- YPd7Au4 [P-1]: r2SCAN meta-GGA energy above hull 13 meV/atom, cohesive energy 4.24 eV/atom, states at Fermi level 0.30 per eV per atom, unenhanced Sommerfeld coefficient 8.5 mJ/(mol K²), density 13.59 g/cm³, formation energy with spin-orbit coupling -0.371 eV/atom
- NiMn2Te4 [Fd-3m]: r2SCAN meta-GGA energy above hull 68 meV/atom, cohesive energy 3.26 eV/atom, states at Fermi level 0.59 per eV per atom, unenhanced Sommerfeld coefficient 9.73 mJ/(mol K²), density 6.43 g/cm³, formation energy with spin-orbit coupling -0.371 eV/atom
- YCr6S8 [R-3]: r2SCAN meta-GGA energy above hull 79 meV/atom, cohesive energy 4.34 eV/atom, states at Fermi level 0.17 per eV per atom, unenhanced Sommerfeld coefficient 5.9 mJ/(mol K²), density 4.07 g/cm³
- ZrH2S [Pmmn]: r2SCAN meta-GGA energy above hull 86 meV/atom, cohesive energy 4.27 eV/atom, states at Fermi level 0.008 per eV per atom, unenhanced Sommerfeld coefficient 0.076 mJ/(mol K²), density 4.71 g/cm³
- Pd4Au5Zn [P4/mmm]: r2SCAN meta-GGA energy above hull 80 meV/atom, cohesive energy 3.64 eV/atom, states at Fermi level 0.43 per eV per atom, unenhanced Sommerfeld coefficient 10.1 mJ/(mol K²), density 15.28 g/cm³, formation energy with spin-orbit coupling -0.151 eV/atom
- SrZr5N7 [Cmcm]: r2SCAN meta-GGA energy above hull 0.0 meV/atom, cohesive energy 6.70 eV/atom, states at Fermi level 0.13 per eV per atom, unenhanced Sommerfeld coefficient 3.9 mJ/(mol K²), density 6.19 g/cm³
- Zn2In2Sn [P2/m]: r2SCAN meta-GGA energy above hull 126 meV/atom, cohesive energy 2.08 eV/atom, states at Fermi level 0.38 per eV per atom, unenhanced Sommerfeld coefficient 4.55 mJ/(mol K²), density 7.08 g/cm³, formation energy with spin-orbit coupling 0.120 eV/atom
- Zr2CoGa2 [C2/m]: r2SCAN meta-GGA energy above hull 60 meV/atom, cohesive energy 4.91 eV/atom, states at Fermi level 0.60 per eV per atom, unenhanced Sommerfeld coefficient 7.10 mJ/(mol K²), density 7.32 g/cm³
- Sc2Ni2In [P4/mbm]: r2SCAN meta-GGA energy above hull 14 meV/atom, cohesive energy 4.48 eV/atom, states at Fermi level 0.53 per eV per atom, unenhanced Sommerfeld coefficient 6.25 mJ/(mol K²), density 6.33 g/cm³
- Y2Co5Ga4 [Fmmm]: r2SCAN meta-GGA energy above hull 145 meV/atom, cohesive energy 4.21 eV/atom, states at Fermi level 0.43 per eV per atom, unenhanced Sommerfeld coefficient 11.1 mJ/(mol K²), density 7.12 g/cm³
- Y3TaPd12 [P4/mmm]: r2SCAN meta-GGA energy above hull 0.0 meV/atom, cohesive energy 5.14 eV/atom, states at Fermi level 0.18 per eV per atom, unenhanced Sommerfeld coefficient 6.9 mJ/(mol K²), density 10.76 g/cm³, formation energy with spin-orbit coupling -0.791 eV/atom
- V2PtN [Cmcm]: r2SCAN meta-GGA energy above hull 74 meV/atom, cohesive energy 5.90 eV/atom, states at Fermi level 0.68 per eV per atom, unenhanced Sommerfeld coefficient 6.44 mJ/(mol K²), density 11.2 g/cm³, formation energy with spin-orbit coupling -0.942 eV/atom